First-principles data

crystal; symmetry; method; energy of the lowest bright exciton [eV]
trigonal CsMgRhCl6; P312; G0W0+BSE; 4.240
monoclinic C2I4O2Pt2; C2/c; G0W0+BSE; 2.688
rhombohedral barium hexafluoronickelate(IV); R-3; G0W0+BSE; 3.187